{"formula": "tetragonal TaAu5", "sg": "P4/mmm, No. 123", "xc": "r2SCAN", "volume of the unit cell [Å³]": 104.9, "number of formula units Z": 1, "volume per atom [Å³]": 17.48}